DFT results

- Mn6Ga6AlSi5 [P4mm]: DFT-r2SCAN formation energy per atom -0.1 eV atom⁻¹
- cubic TiAgNiGa [No. 216]: LAK formation energy per atom -0.1 eV atom⁻¹